Computed values

- Sr2Hf3O8 (space group C2/m): HSE06 largest principal value of the lattice thermal conductivity tensor at 300 K (HSE06) 8.46 W/m·K